At the r²SCAN+rVV10 level, BaPd(010) on a BeAl2O4(010) substrate shows a minimum atom–atom distance between film and substrate of 2.49 angstrom and an interface dipole barrier of -1.19 eV.
At the r²SCAN level, LaTa2Ru2 (I4/mmm) shows an EFG Vzz (La) of 3.29 ×10²¹ V/m², an EFG asymmetry (La) of 0.00, an absolute value of eQV_zz/h at the lanthanum nucleus of 16.4 MHz, a highest La NQR frequency of 3.51 MHz, an EFG Vzz (Ta) of 26.4 ×10²¹ V/m² and an EFG asymmetry (Ta) of 0.00.
At the r²SCAN level, Pd6NiBi (#123) (uniaxial strain ε = -2% along [001]) shows a DOS within ~0.2 eV of EF of 0.988 states/eV per atom, a spin polarisation of the electronic states near the Fermi level of -47.25 % and a largest on-site spin moment of 1.151 μ_B.
According to r²SCAN, Ca6Ag3N (#14) has a plasma frequency of 1.70 eV, a square root of the mean-square Fermi velocity of 2.57 ×10⁵ m/s, a ρ0 × λ of 47.4 ×10⁻¹⁶ Ω m², a smallest intraband plasma frequency of 1.45 eV, an ωp,max of 1.91 eV and a ρ × λ (best axis) of 41.6 ×10⁻¹⁶ Ω m².
At the r²SCAN level, the 99Ru Mössbauer spectrum of Nb13Ru3 (Amm2) shows an average Mössbauer isomer shift (IS) referenced to ruthenium metal of 0.01 mm/s.
According to HSEsol, CaMg3Zn12Te16 (#119) has a volume of 30 Å³/atom.
According to r²SCAN, Hf2NiGe2 (#12) has a Hf-5d N(EF) per eV per Hf atom of 0.83, a Ni-3d N(EF) per eV per Ni atom of 0.51, a Ge-4s N(EF) per eV per Ge atom of 0.009 and a Ge-4p N(EF) per eV per Ge atom of 0.13.
At the HSE12 level, Cu2Al3 (#164) (uniaxial strain ε = +0.8% along [1-100]) shows a DOS within ~0.2 eV of EF of 0.168 states/eV per atom.